Computed values

SrIr6Ge3Si (#187)
functional: r2SCAN meta-GGA
number of electrons in occupied 5d states per Ir atom: 8.1
E_F-referenced center of mass of the occupied Ir 5d partial DOS: -3.14 eV
number of electrons in occupied 4s states per Ge atom: 1.4
E_F-referenced center of mass of the occupied Ge 4s partial DOS: -9.55 eV
number of electrons in occupied 4p states per Ge atom: 2.9
E_F-referenced center of mass of the occupied Ge 4p partial DOS: -4.30 eV

AlCr4Se8 (#216)
functional: r2SCAN meta-GGA
density ρ: 5.10 g/cm^3